DFT results

A (1 1 0)-oriented surface of RhMnTiGe (F-43m) (10.5 Å thick layer) was studied in PET-OMat-S (machine-learned potential), where its surface energy equals 1.80 J m-2.
Within r2SCAN-L, Au₂CuSb (Pmmm) is found to have a volume of 20.7 Å3/atom.
Within r2SCAN, Ag₄TeO₅ (C2/c) is found to have an elastic constant C46 of -2.2 GPa.
Fe2GeO5 (P-1) was studied in r2SCAN+U, where its elastic constant C24 equals -4.7 GPa, its elastic constant C25 equals -5.0 GPa, its elastic constant C26 equals -5.1 GPa, its elastic constant C34 equals 7.9 GPa, its elastic constant C35 equals -15.2 GPa and its elastic constant C36 equals -2.2 GPa.
(C₁₂H₁₀O₄N₂)Cl₂ (C2) was studied in HSE06, where its calculated energy band gap equals 3.71 eV.
Within r2SCAN, RhNi₃Ge₂ (Pmc2₁) is found to have a number of 4p electrons per germanium atom in filled states of 3.0 and a DOS-weighted average of E − E_F over occupied Ge 4p states of -4.58 eV.
La₂GeMoO₈ (I-4) was studied in LC-ωPBE, where its volume equals 13.5 Å3/atom.
As measured, CaSe (Fm-3m) has a static permittivity of 7.8. rock-salt CaSe was studied in r2SCAN and r2SCAN+rVV10, where its static dielectric constant ε_0 equals 10.8.